| formula | space group | method | magnetic moment per formula unit [μB] |
|---|---|---|---|
| RuTa₃ | P4/mmm, #123 | DFT-r2SCAN | 0.00 |